Computed values

monoclinic lithium manganese scandium sulfide LiMnSc₄S₈ in Cm | r2SCAN | cell volume (Z = 2) 594.2 Å³ | volume per atom 21.22 Å³
monoclinic PaLi₃Ge₂Se₆ in C2/m | r2SCAN | cell volume 537.1 Å³ | number of atoms in the cell 24
tetragonal Ba-Ca-Zn compound BaCaZn in P4/mmm | PBEsol | cell volume (Z = 2) 206.4 Å³
tetragonal hafnium titanate (HfTiO₄) in I-4m2 | MACE-MPA-0+D3(BJ) (machine-learned potential) | cell volume (12 atoms) 153.7 Å³
tetragonal Ni-Pd-Pt compound Ni₂Pd₄Pt₃ in I4mm | r2SCAN | cell volume 255.2 Å³ | number of formula units Z 2
orthorhombic Ba-Zn-Al compound Ba₄ZnAl₃ in Pmm2 | r2SCAN | cell volume 295.3 Å³ | number of formula units Z 1
cubic cobalt nickel sulfide CoNi₃S₄ in P-43m | SOGGA | cell volume 124.1 Å³ | number of formula units Z 1
cubic zinc cadmium telluride ZnCd₃Te₄ in Pm-3m | LDA | cell volume 202.9 Å³ | number of atoms in the cell 8
L10 RhV | r2SCAN+rVV10 | cell volume 26.57 Å³ | number of atoms in the cell 2 | volume per atom 13.29 Å³
tetragonal Pd-Cu-In compound Pd₂CuIn in I4/mmm | PBEsol | cell volume (Z = 2) 119.4 Å³
tetragonal CdRb₂F₂Br₂ in I4/mmm | PBEsol | cell volume 351.3 Å³ | number of formula units Z 2
tetragonal Ni-Pd-Zn compound Ni₅Pd₂Zn in I4/mmm | r2SCAN | cell volume 191.7 Å³ | number of atoms in the cell 16
monoclinic potassium silver oxide KAgO₂ in P2/m | PBEsol | cell volume 62.22 Å³ | number of formula units Z 1
K2HgSiO4 in I-4 | r2SCANh | cell volume (16 atoms) 252.8 Å³
CsSb2F7 in C2 | PBE0 | cell volume 436.4 Å³ | number of atoms in the cell 20 | volume per atom 21.82 Å³
monoclinic GaAl₃As₃Sb in Pm | GFN1-xTB (tight binding) | cell volume 184.2 Å³ | number of atoms in the cell 8 | volume per atom 23.03 Å³
cubic Laves phase Fe₂Y | revPBE | cell volume 397.4 Å³ | number of formula units Z 8
CdTe in P6422 | revPBE | cell volume 201.1 Å³ | number of formula units Z 3 | volume per atom 33.51 Å³
EuMg5 in P6/mmm | r2SCAN | cell volume 162.0 Å³ | number of formula units Z 1 | volume per atom 26.99 Å³
orthorhombic thallium silver sulfide TlAgS in Pnma | r2SCAN | cell volume (Z = 4) 291.7 Å³
monoclinic calcium pyroantimonate (Ca₂Sb₂O₇) in P2₁ | r2SCAN+D3(BJ)-ATM | cell volume (44 atoms) 559.3 Å³ | volume per atom 12.71 Å³
monoclinic La₆C₂NCl₃ in C2/m | r2SCAN | cell volume (24 atoms) 553.7 Å³ | volume per atom 23.07 Å³
trigonal SnSeTe in P3m1 | rev-vdW-DF2 | cell volume (3 atoms) 86.86 Å³
D022 vanadium trialuminide | PBEsol | cell volume (8 atoms) 115.9 Å³
trigonal Sn₂GeSi in P3m1 | PET-MAD-S 1.6 (machine-learned potential) | cell volume 112.6 Å³ | number of atoms in the cell 4
orthorhombic copper chromite (CuCr₂O₄) in Imma | PBE | cell volume (28 atoms) 289.4 Å³
Li2Al2SSe3 in C2 | HSE06 | cell volume 356.6 Å³ | number of atoms in the cell 16 | volume per atom 22.29 Å³
trigonal magnesium orthosilicate (Mg₂SiO₄) in P-3m1 | HSE06 | cell volume 146.2 Å³ | number of formula units Z 2 | volume per atom 10.45 Å³
CdZnO2 in P4/nmm | PBEsol | cell volume (8 atoms) 114.7 Å³
rhombohedral sodium iridium fluoride NaIrF₆ in R-3m | HSE06 | cell volume (hexagonal axes, Z = 3) 341.8 Å³ | volume per atom 14.24 Å³
rhombohedral zirconium diselenide (ZrSe₂) in R-3m | vdW-DF2 | cell volume (hexagonal axes) 262.0 Å³ | number of formula units Z 3
monoclinic SnSr₃Li₄SiN₆ in Cm | r2SCAN | cell volume 400.9 Å³ | number of atoms in the cell 30 | volume per atom 13.36 Å³